Computed values

tetragonal AlGaIr4Sc2 (space group P4/mmm) by r2SCAN -> electrons per atom (filled shells, Sc 3d) 1.9, band centre from the Fermi level (filled shells, Sc 3d) -3.49 eV, electrons per atom (filled shells, Ir 5d) 8.1, band centre from the Fermi level (filled shells, Ir 5d) -3.46 eV, electrons per atom (filled shells, Ga 4s) 1.2, band centre from the Fermi level (filled shells, Ga 4s) -8.07 eV
Ba5Bi2Sb (space group Pbam) by r²SCAN+rVV10 -> electrons per atom (filled shells, Ba 5p) 6.0, band centre from the Fermi level (filled shells, Ba 5p) -14.54 eV, electrons per atom (filled shells, Bi 6s) 1.9, band centre from the Fermi level (filled shells, Bi 6s) -10.35 eV, electrons per atom (filled shells, Bi 6p) 4.9, band centre from the Fermi level (filled shells, Bi 6p) -1.85 eV
trigonal Ba6Na2Nb2O17P2 (space group P-3m1) by r2SCAN -> electrons per atom (filled shells, O 2p) 5.1, band centre from the valence band top (filled shells, O 2p) -2.34 eV
monoclinic K3NpO6Sr2 (space group C2/m) by r²SCAN+U -> electrons per atom (filled shells, O 2p) 5.0, band centre from the valence band top (filled shells, O 2p) -2.60 eV
tetragonal SSeSi2Zr2 (space group P4mm) by r2SCAN -> electrons per atom (filled shells, Zr 4d) 3.0, band centre from the Fermi level (filled shells, Zr 4d) -3.52 eV, electrons per atom (filled shells, Si 3p) 2.8, band centre from the Fermi level (filled shells, Si 3p) -3.94 eV, electrons per atom (filled shells, Se 4p) 4.5, band centre from the Fermi level (filled shells, Se 4p) -4.23 eV
MnSnWO6 (space group P-31c) by r²SCAN+U -> electrons per atom (filled shells, W 5d) 2.9, band centre from the valence band top (filled shells, W 5d) -5.05 eV, electrons per atom (filled shells, O 2p) 5.0, band centre from the valence band top (filled shells, O 2p) -3.29 eV
hexagonal AlV3Zn3 (space group P6_3/m) by r2SCAN -> electrons per atom (filled shells, V 3d) 4.1, band centre from the Fermi level (filled shells, V 3d) -1.54 eV, electrons per atom (filled shells, Zn 3d) 9.9, band centre from the Fermi level (filled shells, Zn 3d) -7.63 eV, electrons per atom (filled shells, Al 3p) 2.8, band centre from the Fermi level (filled shells, Al 3p) -3.16 eV
monoclinic C2H7NO2S (space group P2_1/c) by r²SCAN+rVV10 -> electrons per atom (filled shells, N 2p) 4.1, band centre from the valence band top (filled shells, N 2p) -4.21 eV, electrons per atom (filled shells, S 3p) 1.5, band centre from the valence band top (filled shells, S 3p) -6.33 eV
hexagonal Ge3Mn3O15Sr4 (space group P6_3/m) by r²SCAN+U -> electrons per atom (filled shells, O 2p) 5.1, band centre from the Fermi level (filled shells, O 2p) -3.75 eV
monoclinic AsB2Pd8 (space group C2/m) by r2SCAN -> electrons per atom (filled shells, Pd 4d) 9.2, band centre from the Fermi level (filled shells, Pd 4d) -3.20 eV, electrons per atom (filled shells, B 2p) 2.2, band centre from the Fermi level (filled shells, B 2p) -4.64 eV, electrons per atom (filled shells, As 4s) 1.6, band centre from the Fermi level (filled shells, As 4s) -11.93 eV
monoclinic Fe4H3O15P3 (space group C2/c) by r²SCAN+U -> electrons per atom (filled shells, Fe 3d) 5.6, band centre from the valence band top (filled shells, Fe 3d) -5.72 eV, electrons per atom (filled shells, H 1s) 0.3, band centre from the valence band top (filled shells, H 1s) -5.92 eV, electrons per atom (filled shells, P 3p) 1.0, band centre from the valence band top (filled shells, P 3p) -5.14 eV
CaPdSi3 (space group I4mm) by r2SCAN -> electrons per atom (filled shells, Pd 4d) 9.3, band centre from the Fermi level (filled shells, Pd 4d) -4.54 eV, electrons per atom (filled shells, Si 3p) 2.9, band centre from the Fermi level (filled shells, Si 3p) -3.99 eV
orthorhombic AgGeNa3 (space group Cmcm) by r2SCAN -> electrons per atom (filled shells, Ag 4d) 9.8, band centre from the Fermi level (filled shells, Ag 4d) -5.01 eV, electrons per atom (filled shells, Ge 4s) 1.6, band centre from the Fermi level (filled shells, Ge 4s) -8.26 eV, electrons per atom (filled shells, Ge 4p) 3.9, band centre from the Fermi level (filled shells, Ge 4p) -1.71 eV
orthorhombic CuGa2Zn6 (space group Immm) by r2SCAN -> electrons per atom (filled shells, Ga 4p) 3.5, band centre from the Fermi level (filled shells, Ga 4p) -3.07 eV
CeAmZr2O7 (space group Imma) by r²SCAN+U -> electrons per atom (filled shells, Ce 5d) 1.1, band centre from the valence band top (filled shells, Ce 5d) -5.03 eV, electrons per atom (filled shells, Ce 4f) 1.2, band centre from the valence band top (filled shells, Ce 4f) -0.48 eV, electrons per atom (filled shells, Am 6d) 1.1, band centre from the valence band top (filled shells, Am 6d) -5.07 eV
tetragonal Ag2CuSe4Si (space group I-4) by r2SCAN -> electrons per atom (filled shells, Ag 4d) 9.8, band centre from the Fermi level (filled shells, Ag 4d) -3.53 eV, electrons per atom (filled shells, Cu 3d) 9.7, band centre from the Fermi level (filled shells, Cu 3d) -2.02 eV, electrons per atom (filled shells, Si 3p) 2.3, electrons per atom (filled shells, Se 4p) 4.7